Al₃Mo₂V₄ [C2/m]; r²SCAN; partial DOS of V 3d states at E_F per eV and V atom: 1.02; partial DOS of Mo 4d states at E_F per eV and Mo atom: 0.95; partial DOS of Al 3p states at E_F per eV and Al atom: 0.15
Sc2Fe2In [C2/m]; r²SCAN; partial DOS of Sc 3d states at E_F per eV and Sc atom: 0.74; partial DOS of Fe 3d states at E_F per eV and Fe atom: 0.90; partial DOS of In 5s states at E_F per eV and In atom: 0.026; partial DOS of In 5p states at E_F per eV and In atom: 0.25
BiIn₉Mg₂ [P4/mmm]; r²SCAN; partial DOS of In 5s states at E_F per eV and In atom: 0.12; partial DOS of In 5p states at E_F per eV and In atom: 0.30; partial DOS of Bi 6s states at E_F per eV and Bi atom: 0.033; partial DOS of Bi 6p states at E_F per eV and Bi atom: 0.53
ordered Mg₃In₀.₅Ga₀.₅ [P4/mmm]; r²SCAN; partial DOS of In 5s states at E_F per eV and In atom: 0.061; partial DOS of In 5p states at E_F per eV and In atom: 0.65; partial DOS of Ga 4s states at E_F per eV and Ga atom: 0.053; partial DOS of Ga 4p states at E_F per eV and Ga atom: 0.66